[r²SCAN+U] Rb₂Ni(SeO₄)₂·6H₂O in P2₁/c: elastic stiffness constant C46 = 0.3 GPa